DFT results

Q: What does PBEsol+DMFT give for V2IrC (R3m)?
A: The electronic heat capacity coefficient γ is 6.284 mJ/(mol K²).

Q: What does DFT (r2SCAN) give for Y3InGe2 (Pnma)?
A: The energy above hull is 169 meV/atom, the cohesive energy is 4.49 eV/atom, the states at Fermi level is 0.40 per eV per atom, the unenhanced Sommerfeld coefficient is 5.64 mJ/(mol K²) and the density is 5.86 g/cm³.